Task: estimate the DFT (r2SCAN) result for Rh5Cu (P-3m1, no. 164) (wavelength: 800, thickness: 10).
Answer: yellowness b* 3, chroma C* 3, share of sunlight that a flat surface absorbs 17 %, transmittance of daylight through a film 10 nm thick 13 %, width of the hyperbolic range of photon energy 0.00 eV and contrast of the reflectance between polarisations at 800 nm 0 points

Q: What does DFT (PBEsol) give for Li5Ge4 (Amm2, no. 38) (wavelength: 633, thickness: 10)?
A: The yellowness b* is -2, the chroma C* is 2, the share of sunlight that a flat surface absorbs is 26 %, the transmittance of daylight through a film 10 nm thick is 39 %, the width of the hyperbolic range of photon energy is 0.55 eV and the contrast of the reflectance between polarisations at 633 nm is 57 points.

Task: estimate the DFT (PBEsol) result for ErCoC (P42/mmc) (wavelength: 633, thickness: 10).
Answer: yellowness b* 0.0, chroma C* 3, share of sunlight that a flat surface absorbs 47 %, transmittance of daylight through a film 10 nm thick 26 %, width of the hyperbolic range of photon energy 0.08 eV and contrast of the reflectance between polarisations at 633 nm 2 points